compound & symmetry & method & mean on site force constant (Sr) [N/m] & mean on site force constant (Ca) [N/m] & mean on site force constant (Te) [N/m] \\
\hline
SrCa$_{3}$Te$_{4}$ & Cmmm & r2SCAN+rVV10 & 76 & 60 & 72 \\